First-principles data

GaY4N5 in R3m | GGA-PBE | cell volume V (hexagonal axes, 30 atoms): 514.1 Å³
Ag2Cu2O2(SeO3) in P-1 | r2SCAN+rVV10 | volume of the unit cell (Z = 8): 1045 Å³
K2TiS3 in Imm2 | r2SCAN+rVV10 | unit cell volume (Z = 2): 298.7 Å³
Ca₂Li₅Al₂ in P4/mmm | r2SCAN meta-GGA | volume of the unit cell (Z = 1): 208.0 Å³
Ta₆C in P3̄1m | r2SCAN meta-GGA | unit cell volume (Z = 1): 117.0 Å³ | volume per atom: 16.71 Å³
vanadium dioxide(R) | MACE-MPA-0 (machine-learned potential) | volume of the unit cell (6 atoms): 62.05 Å³
Bi₂Se₃ (bismuth selenide) in Imm2 | rev-vdW-DF2 | unit cell volume (Z = 2): 305.2 Å³ | volume per atom: 30.52 Å³
HgMg4SSe4 in R3m | PET-MAD-S 1.6 (machine-learned potential) | conventional cell volume (hexagonal axes): 788.7 Å³ | number of formula units Z: 3
HfOs in Pm3̄m | revTPSS | cell volume V: 33.40 Å³ | number of formula units Z: 1 | volume per atom: 16.70 Å³
cubic perovskite lead metastannate | SCAN | unit-cell volume (5 atoms): 67.64 Å³
InAuAl₂P₄ in Pmm2 | GGA-PBEsol | cell volume: 172.8 Å³ | number of formula units Z: 1 | volume per atom: 21.60 Å³
CuScBiCrO₆ in Cm | HSE06 hybrid DFT | conventional cell volume: 228.7 Å³ | number of formula units Z: 2